[r2SCAN+rVV10] cubic TaN(100) on MgF2(100): shortest nearest-neighbor distance across the interface = 2.12 angstrom, interface dipole = -0.499 eV
[HSE06+BSE] rhombohedral Bi2LaInO6 (R3) (remark: doubtful): lowest direct exciton binding energy = 0.394 eV, lowest dipole-allowed exciton energy = 3.932 eV, photon energy at which the absorption coefficient reaches 10 μm⁻¹ = 3.796 eV, reflectance (589 nm) = 18.34 %, n(589 nm) = 2.498